First-principles data

[r2SCAN meta-GGA] LiSnNO [Pmmn, No. 59]: mean electron effective mass = 0.27 electron masses
[r2SCAN meta-GGA] Tl4WO5 [I4/m]: mean electron effective mass = 0.93 electron masses
[r2SCAN meta-GGA] NaAmW2O8 [I-4, No. 82]: mean electron effective mass = 21.00 electron masses
[r2SCAN meta-GGA] rhodium orthovanadate [I41md, No. 109]: mean electron effective mass = 1.80 electron masses
[r2SCAN+U] Li4Fe3GaO8 [R-3m, No. 166]: mean electron effective mass = 3.20 electron masses
[r2SCAN+rVV10] C28H24N2S2 [P-1]: mean electron effective mass = 4.30 electron masses
[DFT (PBEsol)] BaSrLa4Mg2O10 [I422, No. 97]: mean electron effective mass = 0.84 electron masses
[r2SCAN meta-GGA] Sr3Ta2O8 [R-3m, No. 166]: mean electron effective mass = 0.45 electron masses
[r2SCAN meta-GGA] Cs2BeO2 [C2/m, No. 12]: mean electron effective mass = 0.44 electron masses
[r2SCAN meta-GGA] Cs3PdF6 [P4/mnc, No. 128]: mean electron effective mass = 3.70 electron masses
[r2SCAN+rVV10] CsHgBr2 [I-42m, No. 121]: mean electron effective mass = 0.30 electron masses
[DFT (PBEsol)] Zn3P2O8 [P-1, No. 2], uniaxial strain ∥ [010]: -2.25%, transverse dimensions constant: mean electron effective mass = 0.42 electron masses
[r2SCAN+rVV10] CsIn4Br5 [I4/mmm, No. 139]: mean electron effective mass = 0.51 electron masses
[r2SCAN meta-GGA] NaBa4CuO4(CO3)2 [I-42m, No. 121]: mean electron effective mass = 1.40 electron masses
[r2SCAN meta-GGA] FrKSnO3 [C2/c, No. 15]: mean electron effective mass = 0.38 electron masses
[r2SCAN meta-GGA] CsNa3Li12Ge4O16 [I4/m, No. 87]: mean electron effective mass = 0.51 electron masses
[r2SCAN+rVV10] Cs2OsCl4F2 [I4/mmm, No. 139]: mean electron effective mass = 41.00 electron masses
[r2SCAN meta-GGA] EuScSi2O7 [C2]: mean electron effective mass = 13.00 electron masses
[r2SCAN meta-GGA] Al2GaSbAs2 [P1, No. 1]: mean electron effective mass = 0.11 electron masses
[r2SCAN+rVV10] Bi4MnS7 [C2/m]: mean electron effective mass = 0.26 electron masses
[r2SCAN+rVV10] Ba3Zn2NiO6 [C2, No. 5]: mean electron effective mass = 0.80 electron masses
[DFT (PBEsol)] CaMgPH [P4/nmm]: mean electron effective mass = 0.40 electron masses
[r2SCAN meta-GGA] SnSi5 [I-4m2, No. 119]: mean electron effective mass = 0.28 electron masses
[r2SCAN meta-GGA] KAgAu2F8 [I-4]: mean electron effective mass = 4.20 electron masses